| Formula | Symmetry | System | Method | Λ_median of heat-carrying phonons [nm] | Median vg (heat carriers) [km/s] | Median heat-carrier lifetime [ps] |
|---|---|---|---|---|---|---|
| monoclinic Ca₆TeSe₅ | C2/m | evaluated at temperature T = 300 K | r²SCAN+rVV10 | 48 | 2.5 | 18 |
| HgAu2F8 | P4/mcc | at 300 K | r2SCAN meta-GGA | 11 | 1.3 | 8.2 |
| tetragonal CaSnO₂S | P4mm | evaluated at temperature T = 300 K | r2SCAN meta-GGA | 48 | 3.1 | 13 |
| hexagonal Ba₃AlN₃ | P6₃/m | evaluated at temperature T = 300 K | r2SCAN meta-GGA | 27 | 1.9 | 14 |
| rock-salt MnSe | - | evaluated at temperature T = 300 K | r2SCAN meta-GGA | 11 | 2.5 | 3.8 |
| cubic ZnCo₂S₄ | Fd3̄m | evaluated at temperature T = 600 K | r2SCAN meta-GGA | 76 | 3.4 | 18 |
| monoclinic ZnNi₄O₅ | C2/m | evaluated at temperature T = 600 K | r²SCAN+U | 39 | 3.6 | 9.9 |
| orthorhombic Ag₂SnSiTe₄ | Fmm2 | evaluated at temperature T = 300 K | r²SCAN+rVV10 | 5.7 | 1.1 | 5.2 |
| triclinic PbCuAsO₄ | P1̄ | evaluated at temperature T = 300 K | r2SCAN meta-GGA | 21 | 1.7 | 12 |
| monoclinic SrAl₄O₇ | C2/c | evaluated at temperature T = 600 K | r2SCAN meta-GGA | 19 | 3.4 | 4.9 |
| α-SrSiO₃ | - | evaluated at temperature T = 600 K | r2SCAN meta-GGA | 14 | 3.1 | 3.3 |
| MgO | Ibam | at 600 K | r2SCAN meta-GGA | 32 | 5.1 | 5.7 |
| Sn5O2(PO4)2 | P-1 | at 300 K | r2SCAN meta-GGA | 9.6 | 1.4 | 7.4 |
| monoclinic LiMoO₂(PO₄) | P2₁/c | evaluated at temperature T = 300 K | r2SCAN meta-GGA | 7.7 | 2.7 | 2.7 |
| tetragonal Na₂PdCl₄ | P4/ncc | evaluated at temperature T = 300 K | r2SCAN meta-GGA | 15 | 1.6 | 8.1 |
| Li₃OBr antiperovskite | - | evaluated at temperature T = 300 K | r2SCAN meta-GGA | 19 | 3.2 | 6.6 |
| spinel Ni₂GeO₄ | - | evaluated at temperature T = 600 K | r²SCAN+U | 67 | 3.8 | 15 |
| CrSnIrO6 | P42nm | at 600 K | r²SCAN+U | 53 | 3.5 | 13 |
| triclinic AgMg₂WO₆ | P1 | evaluated at temperature T = 600 K | r2SCAN meta-GGA | 12 | 2.9 | 3.6 |
| trigonal NiGeTeO₆ | P3̄1c | evaluated at temperature T = 300 K | r²SCAN+U | 59 | 3.5 | 15 |
| triclinic BaAl₂SiS₆ | P1 | evaluated at temperature T = 300 K | r2SCAN meta-GGA | 11 | 2.0 | 5.2 |
| CaZnGe2O6 | C2/c | at 300 K | r2SCAN meta-GGA | 47 | 3.0 | 15 |
| Co4MnS8 | C2/m | at 300 K | r2SCAN meta-GGA | 35 | 3.1 | 12 |
| trigonal YSiTe₃ | P3̄1m | evaluated at temperature T = 300 K | r²SCAN+rVV10 | 55 | 1.7 | 25 |
| Sr2TeSe | R-3m | at 600 K | r²SCAN+rVV10 | 13 | 1.9 | 6.0 |
| cubic Ba₂AuAs | Fm3̄m | evaluated at temperature T = 300 K | r²SCAN+rVV10 | 4.3 | 1.4 | 4.0 |
| SrLaZnRuO6 | Pc | at 300 K | r2SCAN meta-GGA | 33 | 2.9 | 9.7 |
| Hg2WO4 | C2/c | at 600 K | r²SCAN+rVV10 | 8.2 | 1.8 | 5.4 |
| triclinic Na₂Cu₂Si₄O₁₁ | P1̄ | evaluated at temperature T = 300 K | r2SCAN meta-GGA | 8.9 | 3.0 | 2.8 |
| orthorhombic CsLuCdTe₃ | Cmcm | evaluated at temperature T = 300 K | r²SCAN+rVV10 | 16 | 1.3 | 12 |
| PdSiSe3 | C2/m | at 300 K | r²SCAN+rVV10 | 41 | 2.1 | 18 |
| cubic Ti₇NbN₈ | Fm3̄m | evaluated at temperature T = 300 K | r2SCAN meta-GGA | 180 | 4.9 | 40 |